With r2SCAN meta-GGA, we obtain for orthorhombic GaO$_4$Sb (space group Cmmm, orthorhombic) a strongest infrared line of 445 cm-1, a strongest infrared line's intensity of 1509 km/mol, a total infrared intensity of 4477 km/mol and a highest polar longitudinal frequency of 796 cm-1. Calculations on monoclinic BaO$_3$Sn (space group C2/c, monoclinic) with r2SCAN meta-GGA yield an electrons per atom (filled shells, O 2p) of 5.2 and a band centre from the valence band top (filled shells, O 2p) of -1.74 eV.